First-principles data

According to r2SCAN+rVV10, La₃PS₂ (Immm) has a unit cell volume (12 atoms) of 312.6 Å³. According to PBEsol, Zr₄PtGa (I422) has a unit cell volume (12 atoms) of 235.8 Å³. According to rev-vdW-DF2, HfZrSe₃Te (P3m1) has a unit cell volume of 160.4 Å³, a number of atoms in the cell of 6 and a volume per atom of 26.74 Å³. At the LAK level, cubic ScN shows a unit cell volume (8 atoms) of 92.97 Å³. At the r2SCAN level, PtCo₃Al₄ (Im3̄m) shows a unit cell volume (Z = 2) of 196.8 Å³ and a volume per atom of 12.30 Å³. At the MACE-MPA-0 (machine-learned potential) level, NbW (Cmmm) shows a unit cell volume (Z = 2) of 68.02 Å³ and a volume per atom of 17.01 Å³. According to PBEsol, Pb2Cd2SnSe5 (R-3m) has a unit cell volume (hexagonal axes) of 764.2 Å³ and a number of formula units Z of 3. According to r2SCAN, ZrTe4 (P4/mcc) has a unit cell volume of 325.8 Å³ and a number of formula units Z of 2. At the r2SCAN level, Mn₄FeC₂ (C2) shows a unit cell volume (Z = 4) of 285.6 Å³. At the PET-OMat-S+D3(BJ) (machine-learned potential) level, La₃H₃I₂ClBr₃ (Cm) shows a unit cell volume of 631.0 Å³ and a number of formula units Z of 2. At the r2SCAN+rVV10 level, Na3Cu4S4 (P2/m) shows a unit cell volume of 189.8 Å³ and a number of formula units Z of 1. At the LDA level, Cd2Al2Se5 (P-3m1) shows a unit cell volume (Z = 1) of 212.5 Å³ and a volume per atom of 23.61 Å³.